DFT results

r2SCAN+rVV10 predicts that Cl4FGaK2 in P4/mmm has an electron density of states mass of 0.57 m_e, an effective density of conduction states at 300 K of 1.1e+19 per cm³, a distance to the next conduction band of 2.92 eV, a hole mass of 1.6 m_e, a hole density of states mass of 2.1 m_e and an effective density of valence states at 300 K of 7.6e+19 per cm³.

r2SCAN predicts that O6Rb2Se2Sr in R-3m has an electron density of states mass of 7.0 m_e, an effective density of conduction states at 300 K of 4.6e+20 per cm³, a distance to the next conduction band of 0.36 eV, a hole mass of 6.0 m_e, a hole density of states mass of 15 m_e and an effective density of valence states at 300 K of 1.5e+21 per cm³.